compound  symmetry  system  method  energy of defect formation with the Fermi level at the gap centre [eV]
rhombohedral CdAlAsSe  R3m  Mg_Al center, growth conditions most conducive to defect formation  r2SCAN+rVV10 with HSE06 band edges  0.83